With r2SCAN+rVV10, we obtain for Rb2PuBr4F2 (C2/m) a site moments (Pu) of 3.48 μB. With DFT (r2SCAN), we obtain for WMoCr14 (P4/mmm) a site moments (W) of -0.84 μB and a site moments (Mo) of -1.04 μB. With DFT (r2SCAN), we obtain for Pu3Cl3F5 (P-62m) a site moments (Pu) of 4.70 μB. Calculations on RbUTeSe (R3m) with r2SCAN+rVV10 yield a site moments (U) of 2.75 μB, a site moments (Te) of -0.05 μB and a site moments (Se) of -0.04 μB. Calculations on NiRh3 (Pmmm) with DFT (r2SCAN) yield a site moments (Ni) of 0.87 μB. Calculations on AgMn4S8 (F-43m) with DFT (r2SCAN) yield a site moments (Ag) of -0.07 μB and a site moments (Mn) of 3.32 μB. Calculations on Fe3CoRh12 (P4/mmm) with DFT (r2SCAN) yield a site moments (Co) of 2.31 μB. With DFT (r2SCAN), we obtain for Co23B6 (Fm-3m) a site moments (B) of -0.11 μB.